r²SCAN+rVV10 gives CuMo6Te6 (C2/m, monoclinic) a cell volume of 636.7 Å³ and a number of formula units Z of 2.

OFR2 predicts that AlB2-type NbB2 (P6/mmm) has a cell volume (Z = 1) of 27.57 Å³.

B3LYP gives PbGeSi2O8 (Immm) a cell volume of 236.4 Å³, a number of formula units Z of 2 and a volume per atom of 9.851 Å³.

PET-OMat-S (machine-learned potential) gives CaNRhSi (P4/nmm, tetragonal) a cell volume (Z = 2) of 127.8 Å³.

DFT-r2SCAN gives AlMgP2Rb (P2/c, monoclinic) a cell volume (20 atoms) of 492.4 Å³.

DFT-r2SCAN gives La3Ni3Si7 (Amm2, orthorhombic) a cell volume of 456.3 Å³ and a number of atoms in the cell of 26.

DFT-r2SCAN predicts that Li2MgNiO4 (I4/mmm) has a cell volume of 131.2 Å³ and a number of formula units Z of 2.

DFT-r2SCAN predicts that Ta3Ga (Pm-3n) has a cell volume of 137.4 Å³, a number of formula units Z of 2 and a volume per atom of 17.18 Å³.